Simulation summary

Calculations on tetragonal HfTi₂Pt₄Sb₄ (I-42m, tetragonal) with r²SCAN yield a K/G of 2.58, a speed of longitudinal sound waves of 4.33 km/s, a shear wave velocity of 2.19 km/s, a Debye-averaged speed of sound of 2.45 km/s, a T_Debye of 261 K and a κL,min of 0.62 W m⁻¹ K⁻¹.

With r²SCAN, we obtain for rhombohedral Ag₂Ga₁₃ (R-3m, rhombohedral) an ε′(633 nm) of -22 and an imaginary part of the dielectric function at 633 nm of 40.